{"compound": "glassy C₆₉H₁₃Si₁₁O₇ (2.649 g/cc)", "method": "r²SCAN+rVV10", "remark": "a learned potential made the glass", "calculated pressure [GPa]": 7.2}
{"compound": "glassy Si₉₅C₅ (2.349 g/cc)", "method": "r²SCAN+rVV10", "remark": "a learned potential made the glass", "calculated pressure [GPa]": 0.4}
{"compound": "glassy C₇₅B₂₅ (3.028 g/cc)", "method": "r²SCAN+rVV10", "remark": "a learned potential made the glass; the glass is under strong stress", "calculated pressure [GPa]": 15.7}